According to r2SCAN+rVV10, Y2Pd12P7 [P-6] has a net magnetic moment of 0.00 μB per formula unit. According to r2SCAN, TcH2 [P63mc] has a total spin moment per formula unit of 0.00 μB. At the r2SCAN level, Sr2Zn3Al [P-6m2] shows a total magnetic moment of 0.00 μB per formula unit. According to r2SCAN+rVV10, IrWO5 [P-1] (remark: the magnetic order is undecided) has a total spin moment of 0.00 μB per formula unit. According to r2SCAN, Ru2Ni3 [C2/m] (remark: another spin order may be lower) has a total magnetic moment of 2.44 μB per formula unit. At the vdW-DF-cx level, Hf2Mn3Fe [R-3m] (remark: other calculations of this phase find no net moment) shows a total magnetic moment per formula unit of 2.99 μB. According to r2SCAN, Cs2CrH5 [P4/mmm] has a magnetic moment of 0.00 μB/formula unit. At the r2SCAN level, Ag2ZnI4 [Fd-3m] shows a magnetic moment per formula unit of 0.00 μB. At the r2SCAN level, CeThO4 [P4/nmm] shows a total spin moment of 0.00 μB per formula unit. According to PBEsol, ZrAl3-type MnPd3 (remark: not the ground state) has a total spin moment of 4.54 μB per formula unit. According to PBE, Co6Ag [P-3m1] (remark: another spin order may be lower) has a net magnetic moment of 9.61 μB per formula unit. According to PBE, VCr4P3 [I4/mcm] (remark: another spin order may be lower) has a total magnetic moment of 3.10 μB/formula unit.